DFT results

a dielectric-dependent hybrid + spin-orbit coupling gives Sr0.5Pb0.5Zr0.25Ti0.75O3/KNbO3, strained to Sr0.5Pb0.5Zr0.25Ti0.75O3 (001) (remark: this method failed a lab check: barrier for electrons) a conduction-band offset (KNbO3 minus Sr0.5Pb0.5Zr0.25Ti0.75O3) of -0.563 eV.